Calculated properties

| Formula | Symmetry | Method | Remark | Energy of mixing from Cr5Mn and Ta5Mn in the Cmmm structure [meV/atom] |
|---|---|---|---|---|
| Ta3Cr2Mn | Cmmm | DFT-LDA | doubtful: it includes the strain energy of another functional's geometry | -103.0 |